| Formula | Space group | Functional | Result |
|---|---|---|---|
| Li5Cu6(P2O7)4 | P-1, #2 | r2SCAN+U | conventional cell volume (Z = 1) 503.8 Å³ |
| Sr2HfZrO6 | I4/m, #87 | DFT (PBEsol) | unit-cell volume (20 atoms) 272.1 Å³ |
| KGa3 | I-4m2, #119 | DFT (r2SCAN) | unit-cell volume (24 atoms) 570.0 Å³ |
| Hg4SiGe3Te4 | P3m1, #156 | DFT (r2SCAN) | conventional cell volume (12 atoms) 340.4 Å³ |
| Cr4Al13Si4 | F-43m | DFT (r2SCAN) | unit cell volume 1273 Å³; number of atoms in the cell 84; volume per atom 15.16 Å³ |
| CsCeS2 | R-3m | DFT (r2SCAN) | conventional cell volume (hexagonal axes) 385.6 Å³; number of formula units Z 3 |
| Hf3TiIn | Imm2, #44 | DFT (PBEsol) | cell volume V (Z = 2) 205.1 Å³ |
| ErCo2Si2 | I4/mmm | DFT (r2SCAN) | cell volume V 141.5 Å³; number of formula units Z 2 |
| Er6MnAl5O18 | P-1, #2 | DFT (r2SCAN) | volume of the unit cell (60 atoms) 610.8 Å³ |
| RhAgNiAl5 | P3m1, #156 | PET-OMat-S (machine-learned potential) | unit-cell volume 124.1 Å³; number of atoms in the cell 8 |
| SrAl2HfO6 | P4/mmm, #123 | DFT (PBEsol) | unit cell volume 99.30 Å³; number of atoms in the cell 10; volume per atom 9.930 Å³ |
| Ag6InSn | P4/mmm, #123 | DFT (PBE) | volume of the unit cell (Z = 1) 153.6 Å³ |